First-principles data

Q: What does r2SCAN give for beta-Zr2O9P2?
A: The elastic stiffness C44 is 57.2 GPa, the elastic stiffness C55 is 57.5 GPa and the elastic stiffness C66 is 41.4 GPa.

Q: What does r2SCAN+rVV10 give for Gd7CoI12 in P1?
A: The elastic stiffness C11 is 43.0 GPa, the elastic stiffness C12 is 17.7 GPa, the elastic stiffness C13 is 10.8 GPa, the elastic stiffness C22 is 39.2 GPa, the elastic stiffness C23 is 13.6 GPa and the elastic stiffness C33 is 46.9 GPa.

Task: estimate the r2SCAN result for SnNi2Sc2 in Immm, No. 71.
Answer: elastic stiffness C44 11.7 GPa, elastic stiffness C55 43.8 GPa and elastic stiffness C66 60.4 GPa

Q: What does r2SCAN give for AuCu3-type Sn3Gd?
A: The elastic stiffness C11 is 76.8 GPa, the elastic stiffness C12 is 54.8 GPa and the elastic stiffness C44 is 30.1 GPa.

Q: What does r2SCAN give for Mg2SrGe2 in I4/mmm, No. 139?
A: The elastic stiffness C11 is 113 GPa, the elastic stiffness C12 is 12.3 GPa, the elastic stiffness C13 is 26.8 GPa, the elastic stiffness C33 is 101 GPa, the elastic stiffness C44 is 38.0 GPa and the elastic stiffness C66 is 29.1 GPa.

Q: What does r2SCAN+rVV10 give for C8H7Co2O6P in Cc, No. 9?
A: The elastic stiffness C44 is 14.0 GPa, the elastic stiffness C55 is 20.8 GPa, the elastic stiffness C66 is 5.7 GPa, the elastic stiffness C15 is -10.1 GPa, the elastic stiffness C25 is 0.6 GPa and the elastic stiffness C35 is -2.3 GPa.

Q: What does r2SCAN give for SrCaLaSbO6 in Pc?
A: The elastic stiffness C11 is 219 GPa, the elastic stiffness C12 is 105 GPa, the elastic stiffness C13 is 86.7 GPa, the elastic stiffness C22 is 208 GPa, the elastic stiffness C23 is 77.9 GPa and the elastic stiffness C33 is 223 GPa.

Task: estimate the r2SCAN result for Na3BS3 in C2/c, No. 15.
Answer: elastic stiffness C11 41.8 GPa, elastic stiffness C12 11.4 GPa, elastic stiffness C13 12.7 GPa, elastic stiffness C22 44.5 GPa, elastic stiffness C23 9.2 GPa and elastic stiffness C33 55.1 GPa

Task: estimate the r2SCAN result for SnInIrBa in R3m, No. 160.
Answer: elastic stiffness C11 117 GPa, elastic stiffness C12 62.2 GPa, elastic stiffness C13 41.7 GPa, elastic stiffness C33 66.3 GPa, elastic stiffness C44 27.3 GPa and elastic stiffness C14 -3.8 GPa

Q: What does r2SCAN give for Hf2V3Al in R-3m?
A: The elastic stiffness C11 is 163 GPa, the elastic stiffness C12 is 80.9 GPa, the elastic stiffness C13 is 75.0 GPa, the elastic stiffness C33 is 235 GPa, the elastic stiffness C44 is 67.5 GPa and the elastic stiffness C14 is 13.5 GPa.

Task: estimate the r2SCAN+rVV10 result for N2H8MoO4 in C2/m, No. 12.
Answer: elastic stiffness C46 -2.4 GPa

Q: What does r2SCAN give for KNa2P3O6N3H3·2H2O in P-1, No. 2?
A: The elastic stiffness C11 is 51.0 GPa, the elastic stiffness C12 is 21.0 GPa, the elastic stiffness C13 is 21.6 GPa, the elastic stiffness C22 is 62.6 GPa, the elastic stiffness C23 is 23.4 GPa and the elastic stiffness C33 is 62.6 GPa.

Task: estimate the r2SCAN result for ZnLi2GeO4 in Pc, No. 7.
Answer: elastic stiffness C44 46.2 GPa, elastic stiffness C55 46.6 GPa, elastic stiffness C66 39.6 GPa, elastic stiffness C15 -0.4 GPa, elastic stiffness C25 -0.9 GPa and elastic stiffness C35 0.6 GPa

Q: What does r2SCAN give for Ag2Mg3Y2 in C2/m, No. 12?
A: The elastic stiffness C46 is 0.4 GPa.

Q: What does r2SCAN give for Al6MgO10 in Cm, No. 8?
A: The elastic stiffness C44 is 94.5 GPa, the elastic stiffness C55 is 91.7 GPa, the elastic stiffness C66 is 135 GPa, the elastic stiffness C15 is 37.0 GPa, the elastic stiffness C25 is -39.7 GPa and the elastic stiffness C35 is -4.7 GPa.

Q: What does r2SCAN give for Tm3PrS6 in P2_1/m, No. 11?
A: The elastic stiffness C11 is 133 GPa, the elastic stiffness C12 is 40.0 GPa, the elastic stiffness C13 is 58.1 GPa, the elastic stiffness C22 is 142 GPa, the elastic stiffness C23 is 54.9 GPa and the elastic stiffness C33 is 145 GPa.

Task: estimate the r2SCAN result for RhMgPr in Pnma, No. 62.
Answer: elastic stiffness C44 33.1 GPa, elastic stiffness C55 26.5 GPa and elastic stiffness C66 31.8 GPa

Q: What does r2SCAN give for CuZnSe2 in R3m?
A: The elastic stiffness C11 is 108 GPa, the elastic stiffness C12 is 54.1 GPa, the elastic stiffness C13 is 47.5 GPa, the elastic stiffness C33 is 112 GPa, the elastic stiffness C44 is 17.5 GPa and the elastic stiffness C14 is -8.2 GPa.

Task: estimate the r2SCAN result for Ti3SiN in Cmcm, No. 63.
Answer: elastic stiffness C44 123 GPa, elastic stiffness C55 149 GPa and elastic stiffness C66 170 GPa

Task: estimate the r2SCAN+rVV10 result for TaSbSe4 in C2/m.
Answer: elastic stiffness C11 41.6 GPa, elastic stiffness C12 9.2 GPa, elastic stiffness C13 28.7 GPa, elastic stiffness C22 104 GPa, elastic stiffness C23 24.9 GPa and elastic stiffness C33 87.5 GPa

Q: What does r2SCAN give for WV in Imma, No. 74?
A: The elastic stiffness C11 is 395 GPa, the elastic stiffness C12 is 188 GPa, the elastic stiffness C13 is 179 GPa, the elastic stiffness C22 is 354 GPa, the elastic stiffness C23 is 229 GPa and the elastic stiffness C33 is 343 GPa.

Task: estimate the r2SCAN+rVV10 result for C2H10N2Nd2O16S4 in P-1.
Answer: elastic stiffness C44 15.4 GPa, elastic stiffness C55 23.4 GPa, elastic stiffness C66 27.6 GPa, elastic stiffness C14 5.4 GPa, elastic stiffness C15 -6.4 GPa and elastic stiffness C16 2.8 GPa

Q: What does r2SCAN give for cubic antiperovskite Ca3SbN?
A: The elastic stiffness C11 is 134 GPa, the elastic stiffness C12 is 26.9 GPa and the elastic stiffness C44 is 54.3 GPa.

Q: What does r2SCAN give for InNiTh in P-62m, No. 189?
A: The elastic stiffness C11 is 144 GPa, the elastic stiffness C12 is 57.5 GPa, the elastic stiffness C13 is 97.5 GPa, the elastic stiffness C33 is 151 GPa and the elastic stiffness C44 is 56.0 GPa.